formula & symmetry & functional & remark & result \\
\hline
PbZn$_3$Nd & #107 & r2SCAN & - & volume of the unit cell (10 atoms) 212.5 Å³ \\
Ni$_2$CrCa$_5$O$_8$ & #123 & SevenNet-0 (machine-learned potential) & - & cell volume (Z = 1) 200.5 Å³; volume per atom 12.53 Å³ \\
InAgZr & #189 & LDA & - & unit cell volume (Z = 3) 174.2 Å³ \\
ordered Sc$_{0.5}$Al$_{0.5}$N & #123 & HSE06 & - & unit cell volume (4 atoms) 39.95 Å³; volume per atom 9.987 Å³ \\
YRbS$_2$ & #194 & r2SCAN50+SOC & - & unit cell volume (8 atoms) 216.2 Å³ \\
cubic CaGeO3 perovskite & Pm-3m & PBEsol & - & cell volume (5 atoms) 52.24 Å³ \\
Zr$_6$Y$_2$SO & #225 & SevenNet-0 (machine-learned potential) & - & volume of the unit cell 845.4 Å³; number of formula units Z 4 \\
Mg5Pt3 & I4/mcm & EAM (force field) & doubtful: it relaxed to a cell whose proportions differ from the given one's by over 8% & conventional cell volume (32 atoms) 601.9 Å³ \\
LiS4 & C2 & r2SCAN & - & cell volume 515.0 Å³; number of formula units Z 4 \\
NbTaBiAlO$_8$ & #3 & MACE-MPA-0+D3(BJ) (machine-learned potential) & - & conventional cell volume 145.2 Å³; number of formula units Z 1 \\
AlRuTi$_2$ & #156 & r2SCAN & - & volume of the unit cell (4 atoms) 62.94 Å³ \\
AuCuBa$_4$Sb$_2$ & #123 & PBEsol & - & unit cell volume (8 atoms) 267.9 Å³ \\
PbIn$_2$SrCl$_6$ & #146 & r2SCAN & - & unit cell volume (hexagonal axes, Z = 3) 1010 Å³ \\
Ga3P2Sb & P3m1 & r2SCAN+D3(BJ) & - & cell volume V 135.6 Å³; number of atoms in the cell 6; volume per atom 22.60 Å³ \\
Ta2Ru & I4/mmm & r2SCAN+SOC & - & unit cell volume 98.71 Å³; number of atoms in the cell 6 \\
Ti$_6$ZrN$_7$ & #12 & SevenNet-l3i5 (machine-learned potential) & - & cell volume V 279.5 Å³; number of atoms in the cell 28 \\